{"compound": "AuOF", "space_group": "No. 148", "system": "V_F", "method": "r2SCAN with HSE06 band edges", "ZPL of the conduction-band-to-defect transition (initial charge state +1) [eV]": 1.79, "relaxation energy E_rel (electron capture, initial charge +1) [eV]": 0.48, "mean phonon energy of the q → q − 1 electron-capture transition with q = +1 [meV]": 36, "classical activation energy for non-radiative electron capture by a centre of charge +1 [eV]": 0.88, "vertical emission energy for radiative electron capture by the +1 state [eV]": 1.30, "photoluminescence linewidth at 300 K for recombination of a conduction-band electron with the defect in charge state +1 [eV]": 0.40}
{"compound": "ZnBeTe2", "space_group": "No. 31", "system": "Zn_Te, Wyckoff site 2a, x = 0, y = 0.1, z = 0.38", "method": "r2SCAN+rVV10 with HSE06 band edges", "ZPL of the conduction-band-to-defect transition (initial charge state 0) [eV]": 1.35, "relaxation energy E_rel (electron capture, initial charge 0) [eV]": 0.27, "mean phonon energy of the q → q − 1 electron-capture transition with q = 0 [meV]": 31, "lower bound on the electron–phonon coupling strength (Huang–Rhys S) for electron capture at defect charge 0": 8.7, "classical activation energy for non-radiative electron capture by a centre of charge 0 [eV]": 1.09, "vertical emission energy for radiative electron capture by the 0 state [eV]": 1.09}
{"compound": "Ba3AlF9", "space_group": "No. 62", "system": "Ba_i", "method": "r2SCAN with HSE06 band edges", "ZPL energy for hole capture by the +1 charge state [eV]": 7.30, "reorganisation energy λ for hole capture by a centre of charge +1 [eV]": 1.34, "mean phonon energy E_ph for capture of a hole by the +1 charge state [meV]": 38, "Huang–Rhys factor S (lower bound, hole capture, q = +1)": 34.9, "classical activation energy for non-radiative capture of a hole by the defect with charge +1 [eV]": 6.62, "emission peak energy for radiative hole capture in charge state +1 [eV]": 5.96}
{"compound": "CuZn3InS5", "space_group": "No. 1", "system": "Cu_Zn, Wyckoff site 1a, x = 0.99, y = 0.4, z = 0.79", "method": "r2SCAN with HSE06 band edges", "remark": "further charges may be stable", "ZPL of the conduction-band-to-defect transition (initial charge state 0) [eV]": 1.59, "relaxation energy E_rel (electron capture, initial charge 0) [eV]": 0.16, "mean phonon energy of the q → q − 1 electron-capture transition with q = 0 [meV]": 28, "lower bound on the electron–phonon coupling strength (Huang–Rhys S) for electron capture at defect charge 0": 5.7, "classical activation energy for non-radiative electron capture by a centre of charge 0 [eV]": 3.16, "vertical emission energy for radiative electron capture by the 0 state [eV]": 1.43}
{"compound": "beta-gallium sesquioxide", "space_group": "No. 12", "system": "Cr_i", "method": "r2SCAN with HSE06 band edges", "remark": "further charges may be stable", "ZPL of the conduction-band-to-defect transition (initial charge state +4) [eV]": 3.22, "relaxation energy E_rel (electron capture, initial charge +4) [eV]": 1.03, "mean phonon energy of the q → q − 1 electron-capture transition with q = +4 [meV]": 74, "lower bound on the electron–phonon coupling strength (Huang–Rhys S) for electron capture at defect charge +4": 13.8, "classical activation energy for non-radiative electron capture by a centre of charge +4 [eV]": 1.17, "vertical emission energy for radiative electron capture by the +4 state [eV]": 2.19}
{"compound": "dipotassium tetrathionate (KS2O3)", "space_group": "No. 9", "system": "H_i", "method": "r2SCAN with HSE06 band edges", "ZPL energy for hole capture by the -1 charge state [eV]": 2.61, "reorganisation energy λ for hole capture by a centre of charge -1 [eV]": 0.78, "mean phonon energy E_ph for capture of a hole by the -1 charge state [meV]": 61, "Huang–Rhys factor S (lower bound, hole capture, q = -1)": 12.8, "classical activation energy for non-radiative capture of a hole by the defect with charge -1 [eV]": 1.07, "emission peak energy for radiative hole capture in charge state -1 [eV]": 1.83}
{"compound": "CaAl4S7", "space_group": "No. 31", "system": "Mg_Al, Wyckoff position 4b at (0.25, 0.84, 0.73)", "method": "r2SCAN with HSE06 band edges", "ZPL of the conduction-band-to-defect transition (initial charge state 0) [eV]": 3.23, "relaxation energy E_rel (electron capture, initial charge 0) [eV]": 0.90, "mean phonon energy of the q → q − 1 electron-capture transition with q = 0 [meV]": 34, "lower bound on the electron–phonon coupling strength (Huang–Rhys S) for electron capture at defect charge 0": 26.4, "classical activation energy for non-radiative electron capture by a centre of charge 0 [eV]": 1.51, "vertical emission energy for radiative electron capture by the 0 state [eV]": 2.33}
{"compound": "calcium metavanadate (CaV2O6)", "space_group": "No. 12", "system": "Nd_Ca", "method": "r2SCAN with HSE06 band edges", "remark": "further charges may be stable", "ZPL energy for hole capture by the 0 charge state [eV]": 3.44, "reorganisation energy λ for hole capture by a centre of charge 0 [eV]": 0.36, "mean phonon energy E_ph for capture of a hole by the 0 charge state [meV]": 98, "Huang–Rhys factor S (lower bound, hole capture, q = 0)": 3.7, "emission peak energy for radiative hole capture in charge state 0 [eV]": 3.08}
{"compound": "Ca2Zr3O8", "space_group": "No. 12", "system": "F_O, lattice site 4i, frac. coords [0.4, 0, 0.57]", "method": "r2SCAN with HSE06 band edges", "remark": "further charges may be stable", "ZPL energy for hole capture by the 0 charge state [eV]": 4.70, "reorganisation energy λ for hole capture by a centre of charge 0 [eV]": 1.12, "mean phonon energy E_ph for capture of a hole by the 0 charge state [meV]": 63, "Huang–Rhys factor S (lower bound, hole capture, q = 0)": 17.8, "classical activation energy for non-radiative capture of a hole by the defect with charge 0 [eV]": 2.83, "emission peak energy for radiative hole capture in charge state 0 [eV]": 3.57}
{"compound": "BaHf2O5", "space_group": "No. 12", "system": "Al_Hf, lattice site 4i, frac. coords [0.29, 0, 0.13]", "method": "r2SCAN with HSE06 band edges", "ZPL of the conduction-band-to-defect transition (initial charge state 0) [eV]": 4.17, "relaxation energy E_rel (electron capture, initial charge 0) [eV]": 1.64, "mean phonon energy of the q → q − 1 electron-capture transition with q = 0 [meV]": 59, "lower bound on the electron–phonon coupling strength (Huang–Rhys S) for electron capture at defect charge 0": 27.7, "classical activation energy for non-radiative electron capture by a centre of charge 0 [eV]": 0.97, "vertical emission energy for radiative electron capture by the 0 state [eV]": 2.52}
{"compound": "Pb2(BO3)Br", "space_group": "P321", "system": "interstitial Br", "method": "r2SCAN with HSE06 band edges", "ZPL of the conduction-band-to-defect transition (initial charge state 0) [eV]": 3.20, "relaxation energy E_rel (electron capture, initial charge 0) [eV]": 1.61, "vertical emission energy for radiative electron capture by the 0 state [eV]": 1.60, "photoluminescence linewidth at 300 K for recombination of a conduction-band electron with the defect in charge state 0 [eV]": 0.70}
{"compound": "Ca2ZnO3", "space_group": "No. 36", "system": "V_O, Wyckoff site 4a, x = 0, y = 0.37, z = 0.05", "method": "r2SCAN with HSE06 band edges", "remark": "further charges may be stable", "ZPL energy for hole capture by the +1 charge state [eV]": 2.45, "reorganisation energy λ for hole capture by a centre of charge +1 [eV]": 1.24, "mean phonon energy E_ph for capture of a hole by the +1 charge state [meV]": 38, "Huang–Rhys factor S (lower bound, hole capture, q = +1)": 32.5, "classical activation energy for non-radiative capture of a hole by the defect with charge +1 [eV]": 0.29, "emission peak energy for radiative hole capture in charge state +1 [eV]": 1.21}
{"compound": "ordered CaGe0.5Si0.5N2", "space_group": "No. 82", "system": "Al_Ge", "method": "r2SCAN with HSE06 band edges", "ZPL of the conduction-band-to-defect transition (initial charge state 0) [eV]": 4.12, "relaxation energy E_rel (electron capture, initial charge 0) [eV]": 0.75, "mean phonon energy of the q → q − 1 electron-capture transition with q = 0 [meV]": 67, "lower bound on the electron–phonon coupling strength (Huang–Rhys S) for electron capture at defect charge 0": 11.2, "classical activation energy for non-radiative electron capture by a centre of charge 0 [eV]": 3.80, "vertical emission energy for radiative electron capture by the 0 state [eV]": 3.37}
{"compound": "aragonite-type strontium carbonate", "system": "Na_Sr", "method": "r2SCAN with HSE06 band edges", "remark": "further charges may be stable", "ZPL of the conduction-band-to-defect transition (initial charge state 0) [eV]": 4.77, "relaxation energy E_rel (electron capture, initial charge 0) [eV]": 1.14, "mean phonon energy of the q → q − 1 electron-capture transition with q = 0 [meV]": 66, "lower bound on the electron–phonon coupling strength (Huang–Rhys S) for electron capture at defect charge 0": 17.3, "classical activation energy for non-radiative electron capture by a centre of charge 0 [eV]": 2.89, "vertical emission energy for radiative electron capture by the 0 state [eV]": 3.63}
{"compound": "CaMg(AsO4)F", "space_group": "C2/c", "system": "Mo on As's site", "method": "r2SCAN with HSE06 band edges", "ZPL energy for hole capture by the 0 charge state [eV]": 4.55, "reorganisation energy λ for hole capture by a centre of charge 0 [eV]": 1.49, "mean phonon energy E_ph for capture of a hole by the 0 charge state [meV]": 74, "Huang–Rhys factor S (lower bound, hole capture, q = 0)": 20.1, "classical activation energy for non-radiative capture of a hole by the defect with charge 0 [eV]": 1.57, "emission peak energy for radiative hole capture in charge state 0 [eV]": 3.06}
{"compound": "Bi12SnO20", "space_group": "No. 197", "system": "Sn_Bi", "method": "r2SCAN with HSE06 band edges", "ZPL energy for hole capture by the -1 charge state [eV]": 1.83, "reorganisation energy λ for hole capture by a centre of charge -1 [eV]": 0.93, "mean phonon energy E_ph for capture of a hole by the -1 charge state [meV]": 39, "Huang–Rhys factor S (lower bound, hole capture, q = -1)": 23.9, "classical activation energy for non-radiative capture of a hole by the defect with charge -1 [eV]": 0.22, "emission peak energy for radiative hole capture in charge state -1 [eV]": 0.90}
{"compound": "Na2Ba2UO2S4", "space_group": "No. 2", "system": "H_i", "method": "r2SCAN with HSE06 band edges", "ZPL energy for hole capture by the 0 charge state [eV]": 1.35, "reorganisation energy λ for hole capture by a centre of charge 0 [eV]": 0.53, "mean phonon energy E_ph for capture of a hole by the 0 charge state [meV]": 57, "Huang–Rhys factor S (lower bound, hole capture, q = 0)": 9.2, "classical activation energy for non-radiative capture of a hole by the defect with charge 0 [eV]": 0.33, "emission peak energy for radiative hole capture in charge state 0 [eV]": 0.83}
{"compound": "ordered Mg0.5Zn0.5Se", "space_group": "No. 115", "system": "Fe_Mg", "method": "r2SCAN+rVV10 with HSE06 band edges", "ZPL of the conduction-band-to-defect transition (initial charge state +1) [eV]": 1.88, "relaxation energy E_rel (electron capture, initial charge +1) [eV]": 0.27, "mean phonon energy of the q → q − 1 electron-capture transition with q = +1 [meV]": 27, "lower bound on the electron–phonon coupling strength (Huang–Rhys S) for electron capture at defect charge +1": 10.1, "classical activation energy for non-radiative electron capture by a centre of charge +1 [eV]": 2.41, "vertical emission energy for radiative electron capture by the +1 state [eV]": 1.61}
{"compound": "Sm(IO3)3", "space_group": "P21/c", "system": "O vacancy, site 4e at 0.23 0.21 0.83", "method": "r2SCAN with HSE06 band edges", "remark": "further charges may be stable", "ZPL of the conduction-band-to-defect transition (initial charge state +1) [eV]": 2.91, "relaxation energy E_rel (electron capture, initial charge +1) [eV]": 0.97, "mean phonon energy of the q → q − 1 electron-capture transition with q = +1 [meV]": 54, "classical activation energy for non-radiative electron capture by a centre of charge +1 [eV]": 0.98, "vertical emission energy for radiative electron capture by the +1 state [eV]": 1.94, "photoluminescence linewidth at 300 K for recombination of a conduction-band electron with the defect in charge state +1 [eV]": 0.61}
{"compound": "silicon(IV) selenide (SiSe2)", "space_group": "No. 14", "system": "P_Si, 4e site (0.36, 0.2, 0.36)", "method": "r2SCAN+rVV10 with HSE06 band edges", "ZPL of the conduction-band-to-defect transition (initial charge state +1) [eV]": 1.63, "relaxation energy E_rel (electron capture, initial charge +1) [eV]": 0.55, "mean phonon energy of the q → q − 1 electron-capture transition with q = +1 [meV]": 26, "lower bound on the electron–phonon coupling strength (Huang–Rhys S) for electron capture at defect charge +1": 20.9, "classical activation energy for non-radiative electron capture by a centre of charge +1 [eV]": 0.53, "vertical emission energy for radiative electron capture by the +1 state [eV]": 1.08}
{"compound": "ordered Mg0.5Cd0.5Te", "space_group": "No. 8", "system": "N_Te, Wyckoff site 2a, x = 0.81, y = 0, z = 0.93", "method": "r2SCAN+rVV10 with HSE06 band edges", "remark": "further charges may be stable", "ZPL of the conduction-band-to-defect transition (initial charge state 0) [eV]": 2.19}
{"compound": "β-RbNdMo2O8", "system": "Nb_Mo", "method": "r2SCAN with HSE06 band edges", "ZPL of the conduction-band-to-defect transition (initial charge state 0) [eV]": 3.67}
{"compound": "Bi2P4O13", "space_group": "No. 15", "system": "Li_i", "method": "r2SCAN with HSE06 band edges", "ZPL energy for hole capture by the 0 charge state [eV]": 4.78, "reorganisation energy λ for hole capture by a centre of charge 0 [eV]": 2.11, "mean phonon energy E_ph for capture of a hole by the 0 charge state [meV]": 45, "classical activation energy for non-radiative capture of a hole by the defect with charge 0 [eV]": 0.85, "emission peak energy for radiative hole capture in charge state 0 [eV]": 2.67, "free-to-bound emission linewidth at 300 K (hole capture in charge state 0) [eV]": 0.86}
{"compound": "Li8PbO6", "space_group": "R-3", "system": "Al on Pb's site", "method": "r2SCAN with HSE06 band edges", "remark": "further charges may be stable", "ZPL of the conduction-band-to-defect transition (initial charge state 0) [eV]": 2.44, "relaxation energy E_rel (electron capture, initial charge 0) [eV]": 1.42, "mean phonon energy of the q → q − 1 electron-capture transition with q = 0 [meV]": 65, "lower bound on the electron–phonon coupling strength (Huang–Rhys S) for electron capture at defect charge 0": 21.8, "classical activation energy for non-radiative electron capture by a centre of charge 0 [eV]": 0.19, "vertical emission energy for radiative electron capture by the 0 state [eV]": 1.03}